DFT results

YZnSi (I41md) / r2SCAN / interband ε2 (0.5 eV) 20 / interband ε2 (0.75 eV) 10 / interband ε2 (1 eV) 20 / interband ε2 (1.25 eV) 18 / interband ε2 (1.5 eV) 13 / interband ε2 (2 eV) 13
Mn3Al (No. 225) / r2SCAN / interband ε2 (0.5 eV) 22 / interband ε2 (0.75 eV) 23 / interband ε2 (1 eV) 24 / interband ε2 (1.25 eV) 22 / interband ε2 (1.5 eV) 13 / interband ε2 (2 eV) 9.0
Pd2GaAl (No. 4) / r2SCAN / interband ε2 (3 eV) 13 / interband ε2 (5 eV) 6.7
Cu4Au5Ga2 (No. 12) / r2SCAN / interband ε2 (3 eV) 9.6 / interband ε2 (5 eV) 5.3
YAgGa (No. 12) / r2SCAN / interband ε2 (3 eV) 8.7 / interband ε2 (5 eV) 8.4
Ni2Zn2Ga (No. 12) / r2SCAN / interband ε2 (3 eV) 14 / interband ε2 (5 eV) 11
SrMg2Au2 (No. 123) / r2SCAN / interband ε2 (0.5 eV) 29 / interband ε2 (0.75 eV) 37 / interband ε2 (1 eV) 45 / interband ε2 (1.25 eV) 27 / interband ε2 (1.5 eV) 14 / interband ε2 (2 eV) 7.0
RuInSn2 (Cmcm) / r2SCAN / interband ε2 (0.5 eV) 25 / interband ε2 (0.75 eV) 21 / interband ε2 (1 eV) 25 / interband ε2 (1.25 eV) 21 / interband ε2 (1.5 eV) 22 / interband ε2 (2 eV) 22